First-principles data

Sc3Sn [Pm-3m] by OFR2 => unit-cell volume (4 atoms) 89.89 Å³, volume per atom 22.47 Å³
AuLa [No. 63] by PBE => unit-cell volume 219.9 Å³, number of atoms in the cell 8
LiNaKCsTe₂ [No. 25] by vdW-DF2 => unit-cell volume (6 atoms) 227.4 Å³, volume per atom 37.90 Å³
Ir₃Cr₂ [No. 139] by r2SCAN => unit-cell volume 131.7 Å³, number of formula units Z 2
Zn₃K₂S₄ [No. 72] by r2SCAN => unit-cell volume (36 atoms) 819.7 Å³, volume per atom 22.77 Å³
ZrI₃ [No. 59] by HSE06+D3 => unit-cell volume (Z = 4) 571.5 Å³, volume per atom 35.72 Å³
In3Ga3PAs5 [Pmm2] by PET-OMat-S (machine-learned potential) => unit-cell volume 313.5 Å³, number of formula units Z 1
KNO2 [Imm2] by Hartree-Fock => unit-cell volume 159.1 Å³, number of formula units Z 2, volume per atom 19.89 Å³
ZnCaOTe [No. 186] by TM => unit-cell volume 168.2 Å³, number of atoms in the cell 8
Sc₅AsSe₄ [No. 71] by PBEsol => unit-cell volume (Z = 2) 393.5 Å³, volume per atom 19.67 Å³
MgRb₂I₃Cl [No. 71] by r2SCAN+D3(BJ) => unit-cell volume 530.1 Å³, number of atoms in the cell 14, volume per atom 37.87 Å³
SnW₃C [No. 221] by PBEsol => unit-cell volume 73.43 Å³, number of atoms in the cell 5
B₂NP [No. 115] by r2SCAN => unit-cell volume 34.83 Å³, number of atoms in the cell 4
Be₂Si₂P₃As [No. 5] by r2SCAN => unit-cell volume 275.4 Å³, number of atoms in the cell 16
V₂TiSi₂ [No. 127] by PET-MAD-S 1.6 (machine-learned potential) => unit-cell volume 136.5 Å³, number of atoms in the cell 10
HfZrCN [P21/m] by MACE-MPA-0 (machine-learned potential) => unit-cell volume 98.19 Å³, number of atoms in the cell 8
SnVTiTaS₈ [No. 10] by rev-vdW-DF2 => unit-cell volume 238.3 Å³, number of formula units Z 1
PrSi [Pnma] by r2SCAN => unit-cell volume 198.2 Å³, number of formula units Z 4, volume per atom 24.78 Å³
NiCs₂GeO₄ [No. 29] by r2SCAN+U => unit-cell volume (64 atoms) 1151 Å³
Al3InP2AsSb [P1] by GFN1-xTB (tight binding) => unit-cell volume 181.4 Å³, number of formula units Z 1
HfZrCu2Ga2 [P-6m2] by r2SCAN+SOC => unit-cell volume 194.6 Å³, number of atoms in the cell 12, volume per atom 16.21 Å³
CuCdCa [No. 129] by r2SCAN => unit-cell volume 137.2 Å³, number of atoms in the cell 6
TeI₂ [No. 12] by r2SCAN+rVV10 => unit-cell volume 238.3 Å³, number of formula units Z 2
Co₂TiZr [No. 225] by PBE => unit-cell volume (16 atoms) 237.6 Å³